Simulation summary

monoclinic hafnium(IV) oxide (P21/c), vacancy–nitrogen complex (V(O)–N(O)) / HSE06 / total magnetization for charge state q = +4 1 Bohr magnetons / total magnetization for charge state q = +3 0 Bohr magnetons / total magnetization for charge state q = +1 0 Bohr magnetons / total magnetization for charge state q = 0 1 Bohr magnetons / total magnetization for charge state q = -1 0 Bohr magnetons / total magnetization for charge state q = -2 1 Bohr magnetons
Pt4NiCo3Se16 (P1) / r2SCAN+rVV10 / calculated VBM–CBM gap 0.00 eV
SiTeS (P21/c), holes / HSE06+SOC / Seebeck coefficient S at T = 600 K and doping concentration 1e+18 cm⁻³ 761 μV K⁻¹ / Seebeck coefficient S at T = 600 K and doping concentration 1e+19 cm⁻³ 562 μV K⁻¹ / Seebeck coefficient S at T = 600 K and doping concentration 1e+20 cm⁻³ 365 μV K⁻¹ / Seebeck coefficient S at T = 600 K and doping concentration 1e+21 cm⁻³ 172 μV K⁻¹
elemental magnesium (I4/mmm) / PBEsol / C44 31.39 GPa
iron(III) oxyfluoride (Pnma) / r2SCAN+U / hull distance 19 meV/atom / ρ_calc 4.18 g/cm3; vs observed: FeOF (rutile, P42/mnm): density = 4.58 g/cm³ (X-ray density, X-ray cell)
rhenium (10-11) covered by Ag3Sn (100) / r2SCAN+rVV10 / work of separation 3.25 J m⁻² / minimum atom–atom distance between film and substrate 2.77 Å / work function of Ag3Sn minus that of Re -0.61 eV
BiPt2Y2Pr2Ca (I-42m) / r2SCAN / volume 27.7 Å^3/atom
Ca2Pd2Zn3 (C2/m) / r2SCAN / real part of the dielectric constant at a wavelength of 633 nm -12 / imaginary part of the dielectric function at 633 nm 8.1
Cr5InS8 (P1) / r2SCAN / mean atoms-in-molecules (AIM) basin volume for In 27.9 Å^3 / mean atoms-in-molecules (AIM) basin volume for Cr 9.5 Å^3 / mean atoms-in-molecules (AIM) basin volume for S 22.8 Å^3
TlTaP2O8 (C2/m) / r2SCAN / energy spacing of the two uppermost valence bands 0.16 eV
Ba6Sr2RhPd (Fm-3m) / r2SCAN / mean atoms-in-molecules (AIM) basin volume for Ba 41.5 Å^3 / mean atoms-in-molecules (AIM) basin volume for Sr 83.7 Å^3 / mean atoms-in-molecules (AIM) basin volume for Rh 43.7 Å^3 / mean atoms-in-molecules (AIM) basin volume for Pd 44.4 Å^3
zirconium trisulphide (P21/m), bromine-for-sulfur substitution, site 2e at 0.74 0.25 0.45 / r2SCAN+rVV10 with HSE06 band edges (remark: further charges may be stable) / (+1/0) thermodynamic transition level above the valence band edge 1.86 eV / donor ionization energy (+1/0) 0.12 eV
titanium monosilicide/indium arsenide (110) stack / r2SCAN / areal energy density of the interface 0.84 J m⁻²
amorphous Nb0.9Nd0.1O2.4 on 4H-SiC / dielectric-dependent PBE0 (remark: a learned potential made the glass; 4f levels left out) / calculated insulator band gap 5.385 eV
ZnAgMg6 (I4/mmm) / r2SCAN / Vzz(Zn) 0.45 ×10²¹ V/m² / Zn quadrupolar asymmetry parameter ηQ 0.00 / modulus of the zinc nuclear quadrupole coupling e²Qq/h 1.32 MHz / highest NQR transition frequency for Zn 0.397 MHz
K2LiSbBr6 (R-3) / r2SCAN+rVV10 / DOS effective mass md* of the conduction band 2.6 m₀ / effective DOS Nc (T = 300 K) 1.1e+20 cm⁻³ / energy distance from the lowest conduction band to the next 0.18 eV / effective mass of holes 2.0 m₀ / density-of-states mass md* for holes 5.2 m₀ / valence-band effective DOS at 300 K 3e+20 cm⁻³
AlGaZnTe4 (I-4), free carriers (electrons) / r2SCAN+SOC / Seebeck coefficient S at T = 900 K and doping concentration 1e+18 cm⁻³ -551 μV K⁻¹ / Seebeck coefficient S at T = 900 K and doping concentration 1e+19 cm⁻³ -357 μV K⁻¹ / Seebeck coefficient S at T = 900 K and doping concentration 1e+20 cm⁻³ -187 μV K⁻¹ / Seebeck coefficient S at T = 900 K and doping concentration 1e+21 cm⁻³ -96 μV K⁻¹
4H-carborundum, vacancy–germanium complex (V(Si)–Ge(Si)) / r2SCAN (remark: Ge_Si–v_Si(+1) can rearrange into a lower defect; Ge_Si–v_Si(0) can rearrange into a lower defect; Ge_Si–v_Si can rearrange into a lower defect; at or just beyond a band edge in HSE06) / (+1/0) thermodynamic transition level above the valence band edge -0.15 eV
Zr4SiC2Sb (P-6m2) / r2SCAN / enthalpy of formation -0.86 eV per atom
In9LaCa2 (P4/mmm) / r2SCAN / bulk modulus 47 GPa
CsSb2F7 (C2/c) / r2SCAN / mean atoms-in-molecules (AIM) charge on Cs 0.95 e / mean atoms-in-molecules (AIM) charge on Sb 2.23 e / mean atoms-in-molecules (AIM) charge on F -0.77 e
Sr2CN2F2 (P-3m1), -0.5% uniaxial strain along [1-100] / optPBE-vdW / strain energy per atom 0.125 meV/atom / axial stress under uniaxial loading (tensile positive) -0.327 GPa
Al6PdLa2 (P-3m1), (10-10) surface, 5.2 Å film / TASK / workfunction 2.08 eV
ZnLi2H4 (Pnma) / HSE06 / calculated VBM–CBM gap 4.41 eV